Simulation summary

DFT-HSE06 predicts that TiBiS3 (Pnma) has a maximum magnitude of the atomic-sphere moment μ(Ti) of 0.74 Bohr magnetons.